DFT results

1. rhombohedral CuMo$_3$ (space group R$\bar{3}$m): EAM (force field) (remark: doubtful: it relaxed to a cell whose proportions differ from the given one's by over 8%) volume of the unit cell (hexagonal axes, 12 atoms) 197.5 Å³, volume per atom 16.46 Å³
2. monoclinic CoMnF$_6$ (space group C2/c): r²SCAN+U cell volume (Z = 8) 784.0 Å³
3. monoclinic Cu$_2$Si$_2$O$_5$ (space group P2/c): HSE06 cell volume 591.8 Å³, number of formula units Z 4
4. monoclinic KNpO$_2$(NO$_3$)$_3$ (space group C2/c): r2SCAN conventional cell volume 914.6 Å³, number of atoms in the cell 64
5. CdGeO3 (space group R-3c): BEEF-vdW volume of the conventional unit cell (hexagonal axes) 327.3 Å³, number of atoms in the cell 30
6. monoclinic tungsten oxytribromide (space group C2/m): rev-vdW-DF2 unit cell volume (20 atoms) 501.2 Å³
7. trigonal Ca$_2$YS$_3$ (space group P$\bar{3}$m1): r²SCAN+D3(BJ)-ATM conventional cell volume (6 atoms) 131.5 Å³
8. LiTiO2 (space group R3m): PBEsol unit cell volume (hexagonal axes) 109.6 Å³, number of formula units Z 3, volume per atom 9.137 Å³